r2SCAN+rVV10 gives orthorhombic CsRb2Te4V [Pnma] a net magnetic moment μ of 0.00 Bohr magnetons per atom.

r2SCAN meta-GGA predicts that C49-TiSi2(010)/Si(001):Se_Si, interface site (1.69×10¹⁴/cm²) (remark: the contact is strongly strained; the reference site may not be converged; a lone dopant may differ; an idealized interface; this method failed its lab check) has an energy of segregation from the silicon interior to the interface of -2.84 eV, an interface segregation energy relative to bulk C49-TiSi2 of -2.66 eV and an E_seg(from bulk Si) − E_seg(from bulk C49-TiSi2) of -0.18 eV.

DFT (PBEsol) gives tetragonal GeHg2P4Si [I-4] (temperature: 300) a c-axis lattice thermal conductivity at 300 K (BTE, PBEsol) of 2.65 W/(m K).

HSE06 + spin-orbit coupling gives conduction-band electrons in orthorhombic Ba2S3Sr [Immm] a Seebeck coefficient at 300 K and a carrier concentration of 1e+18 cm⁻³ of -498 uV/K, a Seebeck coefficient at 300 K and a carrier concentration of 1e+19 cm⁻³ of -303 uV/K, a Seebeck coefficient at 300 K and a carrier concentration of 1e+20 cm⁻³ of -128 uV/K and a Seebeck coefficient at 300 K and a carrier concentration of 1e+21 cm⁻³ of -31 uV/K.

r2SCAN+rVV10 predicts that monoclinic AsCF7O [Cm] has a mass per unit volume of 3.07 g/cm3, an energy above the lowest-energy combination of other phases of 27 meV/atom and a cohesive energy (E_coh) of 4.02 eV per atom.

r2SCAN meta-GGA predicts that monoclinic Ag2Au3La4 [C2/m] has an E_form of -0.60 eV per atom.

r2SCAN meta-GGA gives triclinic CuLiMgSSnTe3 [P1] an E_form of -0.67 eV per atom.

r2SCAN+U gives orthorhombic AcFe2O8Sr3 [Amm2] a spacing between the uppermost valence band and the next one of like spin of 0.00 eV.

r2SCAN+rVV10 gives monoclinic Ba2P2Sn [P2_1/c] an n-type DOS effective mass of 1.7 mₑ, a 300 K effective density of conduction-band states NC of 5.4e+19 cm⁻³, a spacing of the two lowest CBs of 0.07 eV, a mh* of 0.90 mₑ, a valence-band density-of-states effective mass of 1.2 mₑ and a valence-band effective DOS at 300 K of 3.5e+19 cm⁻³.

r2SCAN meta-GGA predicts that orthorhombic CeO6Te2 [Pbcn] has an E_form of -1.88 eV per atom.

r2SCAN meta-GGA predicts that a (0001)-oriented surface of hexagonal CaGeZn [P6_3/mmc] (top layer a half layer of Ca, then ZnGe) has a work function of 1.59 eV.

r2SCAN+rVV10 with HSE06 band edges gives F on O's site in ZnC6H2O4N2·2H2O [P-1] (site 2i at 0.44 0.29 0.13, in equilibrium with the phases into which the crystal would decompose) (remark: further charges may be stable) a charge-state +1 formation energy (EF at the VB maximum) of -1.97 eV.

HSE06+BSE predicts that H5NCl2 [Imm2] (+1.8% shear strain between [010] and [001]) has a binding energy of the lowest zero-momentum exciton of 1.193 eV, a lowest dipole-allowed exciton energy of 5.680 eV and a n at 589 nm including e–h interaction of 1.685.

r2SCAN+rVV10 gives monoclinic C10H10BaO8S2 [C2/c] (remark: without LO-TO splitting) a highest Γ-point phonon frequency of 3624 cm-1.

HSEsol gives monoclinic BaGa4Se7 [Pc] an E_form of -1.02 eV per atom.

r2SCAN meta-GGA predicts that orthorhombic Ca2Si [Pnma] has an electric field gradient Vzz at Si of 0.48 ×10²¹ V/m² and a Si quadrupolar asymmetry parameter ηQ of 0.50.

r2SCAN meta-GGA gives CsK4Hg3F12 [Im-3] an E_form of -2.20 eV per atom.

r2SCAN+rVV10 with HSE06 band edges gives a cubic calcium sulfide (100)/cubic magnesium stannide (110) stack, fit 2 a VBO (film relative to the substrate) of -2.94 eV and a CBO (film relative to the substrate) of 0.416 eV.

r2SCAN meta-GGA gives tetragonal AuFeY2 [P4/mmm] a d(log moment)/d(log volume) of 0.74 and a K of 75.9 GPa.

HSE06 + spin-orbit coupling predicts that holes in CaTa2O6 [C2/m] has a Seebeck coefficient at 900 K and a carrier concentration of 1e+18 cm⁻³ of 837 uV/K, a Seebeck coefficient at 900 K and a carrier concentration of 1e+19 cm⁻³ of 638 uV/K, a Seebeck coefficient at 900 K and a carrier concentration of 1e+20 cm⁻³ of 441 uV/K and a Seebeck coefficient at 900 K and a carrier concentration of 1e+21 cm⁻³ of 250 uV/K.

HSE06 hybrid DFT predicts that a substitutional tin impurity at the tellurium site in monoclinic O9P2Te2 [Cc] (4a position with (x, y, z) = (0.03, 0.47, 0.06)) (remark: further charges may be stable) has a (0/2-) level relative to the valence band maximum of 3.33 eV and a (0/2-) level's depth below the conduction band minimum of 1.74 eV.

r2SCAN meta-GGA predicts that Cs4NaPu3O12 [Im-3m] has an energy above the hull (EAH) of 2 meV/atom, a cohesive energy (E_coh) of 4.82 eV per atom, a mass per unit volume of 7.13 g/cm3 and a ΔHf (incl. SOC) of -2.512 eV per atom.

r2SCAN meta-GGA gives hexagonal PdSc2Si3 [P6_3/mmc] a compression modulus of 118 GPa.

DFT (PBEsol) predicts that monoclinic HfN4TiZn2 [Cc] has a calculated bandgap energy of 1.44 eV.